Calculated properties

With MACE-MPA-0 (machine-learned potential), we obtain for ordered Mg₀.₂Cd₀.₈S₀.₈Te₀.₂ (I-4m2) a volume of the conventional unit cell of 549.5 Å³, a number of atoms in the cell of 20 and a volume per atom of 27.47 Å³.

Calculations on RhNbSi (F-43m) with r2SCAN meta-GGA yield a cell volume V of 202.8 Å³ and a number of atoms in the cell of 12.